First-principles data

Within GFN1-xTB (tight binding), Bi3SbSe2Te4 (#160) (+1.5% strain along [1-100], no Poisson relaxation) is found to have an E_strain of 1.395 meV atom⁻¹ and an axial stress under uniaxial loading (tensile positive) of 1.019 GPa.

Within TPSS, SrAu2Zn2 (#139) is found to have a DOS within ~0.2 eV of EF of 0.417 states/eV per atom.

Within r²SCAN+U, Sr2PbMnO6 (#14) is found to have an electron mass parallel to the b-axis of 0.71 m_e, a me* (5° from [001]) of 0.78 m_e and a me* (5° from a*) of 0.86 m_e.

Ca2CuZn2Sb3 (#194) was studied in r²SCAN+rVV10, where its reflectance at 450 nm equals 49 %, its reflectance at 550 nm equals 52 %, its reflectance at 633 nm equals 46 % and its reflectance at 650 nm equals 45 %.

VBr2·2H2O (#12) was studied in r²SCAN+U+rVV10, where its theoretical min. direct gap equals 2.86 eV.

Within optB88-vdW, Rb2PbZnF6 (Fm-3m) is found to have a ΔEf of -2.77 eV per atom.

Co2NbGa (#216) was studied in DFT (r2SCAN), where its ρ equals 8.56 g/cm³, its energy relative to the most stable decomposition products equals 291 meV atom⁻¹, its cohesive energy (E_coh) equals 4.73 eV per atom and its D(EF) equals 0.29 per eV per atom.

Within DFT (r2SCAN), LaAgIn2 (#63) is found to have an average volume of lanthanum atoms by Bader partitioning of 24.5 Å3, an average volume of silver atoms by Bader partitioning of 24.0 Å3 and an average volume of indium atoms by Bader partitioning of 26.1 Å3.

CrGa4Ge (#58) was studied in DFT (r2SCAN), where its maximum local magnetic moment equals 2.31 μB, its net magnetization equals 0.00 T, its magnitude of the spin polarisation of the Fermi-level density of states equals 0.00 % and its energy by which FM order is favored over the best competing order equals -95 meV per magnetic atom.

Sc3Fe2Co7 (#166) was studied in DFT (r2SCAN), where its plasma frequency equals 3.21 eV, its Fermi velocity vF (rms) equals 3.02 ×10⁵ m/s, its ρλ equals 17.3 ×10⁻¹⁶ Ω m², its smallest intraband plasma frequency equals 3.14 eV, its Drude plasma energy (maximum over directions) equals 3.24 eV and its resistivity scaling figure of merit ρλ for the best axis equals 17.2 ×10⁻¹⁶ Ω m².

Within DFT (r2SCAN), the 99Ru Mössbauer effect in Sc2Ru2Ga (#127) is found to have a Ru isomer shift relative to Ru metal of -0.13 mm/s, an e²qQ for Ru of 0.57 mm/s, an electric field gradient Vzz at Ru of 7.39 ×10²¹ V/m² and an electric field gradient asymmetry η at the ruthenium nucleus of 0.55.

Within r²SCAN+rVV10, Ba2AgScO4 (P4/mmm) is found to have a shear modulus G of 36 GPa and an E of 96 GPa.